At the PET-OMat-S (machine-learned potential) level, B11 TiAu [P4/nmm] shows a cell volume of 68.50 Å³, a number of formula units Z of 2 and a volume per atom of 17.13 Å³.
According to DFT (r2SCAN), monoclinic C$_{3}$N$_{6}$Y$_{2}$ [C2/m] has a cell volume of 280.5 Å³, a number of formula units Z of 2 and a volume per atom of 12.75 Å³.
According to DFT (r2SCAN), orthorhombic ReTaW [Amm2] has a cell volume of 193.6 Å³ and a number of atoms in the cell of 12.
According to DFT (r2SCAN), monoclinic Hf$_{3}$O$_{8}$V [Cm] has a cell volume (Z = 2) of 328.1 Å³ and a volume per atom of 13.67 Å³.
According to DFT (PBEsol), tetragonal RuSn$_{2}$ [I4/mcm] has a cell volume (Z = 4) of 231.4 Å³.
At the r²SCAN+U level, monoclinic Cl$_{8}$HgNpTl$_{2}$ [P2/m] shows a cell volume (12 atoms) of 406.3 Å³.
At the SevenNet-0 (machine-learned potential) level, TlAlF4 [P4/mmm] shows a cell volume (Z = 1) of 88.77 Å³.
According to r²SCAN+rVV10, tetragonal Sb$_{2}$TeY$_{4}$ [I$\bar{4}$2d] has a cell volume of 765.8 Å³ and a number of formula units Z of 4.
According to DFT (r2SCAN), Ba2NiOsO6 [Fm-3m] has a cell volume of 518.8 Å³, a number of atoms in the cell of 40 and a volume per atom of 12.97 Å³.
At the DFT (PBEsol) level, cubic Ti$_{2}$V [Fd$\bar{3}$m] shows a cell volume of 377.6 Å³ and a number of atoms in the cell of 24.
At the r²SCAN+rVV10 level, trigonal Sb$_{2}$Sn$_{2}$Te$_{5}$ [P$\bar{3}$m1] shows a cell volume of 581.4 Å³ and a number of formula units Z of 2.
According to r²SCAN+rVV10, orthorhombic Nb$_{2}$Pt$_{3}$S$_{8}$ [Pbam] has a cell volume of 516.1 Å³, a number of formula units Z of 2 and a volume per atom of 19.85 Å³.
According to PBE+D3(BJ), trigonal SSeZr [P3m1] has a cell volume (3 atoms) of 68.82 Å³.
According to BLYP, cubic InMgSc$_{2}$ [Fm$\bar{3}$m] has a cell volume (Z = 4) of 370.5 Å³.
According to DFT (PBEsol), Cu2Tl2SiGeSe8 [C2] has a cell volume (28 atoms) of 709.0 Å³.
At the DFT (r2SCAN) level, orthorhombic Al$_{5}$Br$_{2}$La$_{4}$ [Cmmm] shows a cell volume of 1232 Å³ and a number of atoms in the cell of 44.
According to r²SCAN+rVV10, monoclinic SeSn [P2$_{1}$/m] has a cell volume of 107.2 Å³ and a number of atoms in the cell of 4.
At the DFT (r2SCAN) level, Na2InAlS4 [I-4] shows a cell volume of 391.1 Å³, a number of formula units Z of 2 and a volume per atom of 24.44 Å³.
According to r²SCAN+D3(BJ), tetragonal AlBiO$_{2}$S [P4mm] has a cell volume (5 atoms) of 75.69 Å³.
At the DFT (r2SCAN) level, Sc2CoSi2 [C2/m] shows a cell volume (20 atoms) of 321.0 Å³.
At the r²SCAN+U level, triclinic CrMg$_{2}$Nb$_{2}$O$_{8}$ [P$\bar{1}$] shows a cell volume (Z = 2) of 293.5 Å³.
According to DFT (PBEsol), trigonal C$_{4}$SiTaTi$_{2}$ [P3m1] has a cell volume (8 atoms) of 100.0 Å³.
According to DFT (PBEsol), cubic BeO$_{2}$ [Pa$\bar{3}$] has a cell volume of 78.01 Å³ and a number of atoms in the cell of 12.
According to PET-OMat-S (machine-learned potential), tetragonal Hf$_{2}$NbO$_{8}$Ti [P$\bar{4}$m2] has a cell volume of 130.8 Å³ and a number of atoms in the cell of 12.